First-principles data

HSE03 run on Pt₈Sn in I4/mmm, #139 finished: calculated band gap E_g = 0.00 eV
r2SCAN run on EuCuAs in P63/mmc finished: elastic stiffness constant C11 = 159 GPa, elastic stiffness constant C12 = 40.6 GPa, elastic stiffness constant C13 = 38.1 GPa, elastic stiffness constant C33 = 94.1 GPa, elastic stiffness constant C44 = 43.7 GPa